[r2SCAN+rVV10] Br8Ga3Rb [C2/m]: cell volume V = 841.7 Å³, number of formula units Z = 2
[r2SCAN+rVV10] Pb3SnSrTe6Yb [P3m1]: cell volume V (12 atoms) = 406.8 Å³
[r2SCAN] Fe2GeK4S8Zn [P2]: cell volume V (Z = 1) = 415.0 Å³
[r2SCAN] defect chalcopyrite CdGa2S4 [I-4]: cell volume V (Z = 2) = 319.9 Å³, volume per atom = 22.85 Å³
[r2SCAN] Be26Se27Zn [F-43m]: cell volume V (216 atoms) = 3767 Å³
[WC] IrMnMoTa [F-43m]: cell volume V = 237.9 Å³, number of formula units Z = 4
[r2SCAN] Ba3FInO4 [P-43m]: cell volume V = 183.8 Å³, number of formula units Z = 1
[PBEsol] AgAl8Pd6PtSr4 [I-42m]: cell volume V (Z = 2) = 794.0 Å³
[r2SCAN] K2O2Zn [Ibam]: cell volume V (20 atoms) = 333.8 Å³
[r2SCAN+rVV10] AtBrSn [Pnma]: cell volume V (Z = 4) = 425.4 Å³
[r2SCAN+rVV10] PbSe [Cmcm]: cell volume V (8 atoms) = 228.4 Å³, volume per atom = 28.54 Å³
[r2SCAN] Ca2Co3La4Ni [Cm]: cell volume V (20 atoms) = 533.9 Å³
[HSE06] Al2CuNi5 [I4/mmm]: cell volume V = 177.7 Å³, number of atoms in the cell = 16
[MACE-MPA-0 (machine-learned potential)] FeMoTa2 [P4/mmm]: cell volume V = 62.95 Å³, number of atoms in the cell = 4
[Stillinger-Weber (force field)] STeZn2 [P63mc]: cell volume V = 194.2 Å³, number of formula units Z = 2
[r2SCAN+U+rVV10] FeO4Sb [Cmmm]: cell volume V = 132.5 Å³, number of formula units Z = 2, volume per atom = 11.04 Å³